DFT results

Task: estimate the r2SCAN meta-GGA result for orthorhombic Fe4GaB4 in Immm, #71.
Answer: G 129.7 GPa and Young's modulus 327 GPa

Task: estimate the r2SCAN meta-GGA result for TiFeAlC in P4/nmm.
Answer: G 113 GPa and Young's modulus 276 GPa

Task: estimate the DFT (PBE) result for Sc2PdPt3Al2 in Pn-3m.
Answer: G 23.3 GPa and Young's modulus 66 GPa

Task: estimate the DFT (PBE) result for rhombohedral Ti3Mo2C5 in R-3m, #166.
Answer: G 204 GPa and Young's modulus 495 GPa